Simulation summary

Crystal, Space group, Case, Method, Remark, Result
NbTiCrO6, "P42nm, tetragonal", -, r2SCAN+U, -, chromium 3d occupation number per atom 4.0; VBM-referenced center of mass of the occupied Cr 3d partial DOS -2.14 eV; titanium 3d occupation number per atom 1.8; VBM-referenced center of mass of the occupied Ti 3d partial DOS -4.02 eV; niobium 4d occupation number per atom 2.4; VBM-referenced center of mass of the occupied Nb 4d partial DOS -4.60 eV
Al3Cu2PdSc3, "P-62m, hexagonal", -, r²SCAN, -, unscreened free-carrier plasma energy ħω_p 4.02 eV; minimum Drude plasma frequency over polarization directions 3.03 eV; lowest plasmon energy 14.52 eV; plasmonic quality factor −ε1/ε2 at 633 nm 0.14; percentage of solar radiation absorbed by an opaque slab 42 %; visible transmittance T_vis at a film thickness of 10 nm 24 %
BiPd12Mn2Sb, "I4/mmm, tetragonal", no spin, PBEsol, -, volume per atom 15.0 Å³/atom
Sn2GaBa3O9, "P-3m1, trigonal", -, r²SCAN, -, bulk modulus 151 GPa
DyPd2Si2, I4/mmm, "(101) surface, ending in Dy over Pd", r²SCAN, -, electron work function 2.57 eV
CdNa2OF2, "I4/mmm, tetragonal", (0 0 1) slab, r2SCAN+rVV10, -, surface ionisation energy 3.68 eV
Ga5PdZr, "P4/mmm, tetragonal", -, r²SCAN, -, reflectance at a wavelength of 450 nm 57 %; reflectance at a wavelength of 550 nm 58 %; reflectance at a wavelength of 633 nm 60 %; reflectance at a wavelength of 650 nm 60 %
GaIn2ScCa2O8, "Pmc21, orthorhombic", -, HSE06, -, net spin moment 0.00 μB/atom
Zn2Hg2CdSe5, "R3m, rhombohedral", +1.2% biaxial strain in the (0001) plane, r²SCAN, -, perpendicular strain ε⊥ along the (0001) normal -0.931 %
F-43m InAs(100) with a Pca21 PtGeSe(010) overlayer, -, -, r2SCAN+rVV10, -, ideal work of separation 0.91 J/m2; closest atomic contact across the interface 2.74 Å; interface dipole 1.07 eV
non-crystalline Ge2As3Sb2Te3, -, -, r2SCAN+rVV10, a learned potential made the glass; this method failed its lab check; its conductivities tend to be low, κ at 300 K in the Allen-Feldman model 0.146 W/m·K; thermal diffusivity D at T = 300 K 0.112 mm²/s
UCaNa2Te4, "P2/m, monoclinic", -, r2SCAN+rVV10, -, calculated insulating-spin bandgap 2.03 eV